Simulation summary

Formula, Space group, Method, Electronic permittivity by independent particles on HSE06's bands, Absorption coefficient at 248 nm on HSE06's bands [per μm]
orthorhombic LiBiS2, Pnma, HSE06 with independent particles, 6.92, 112.75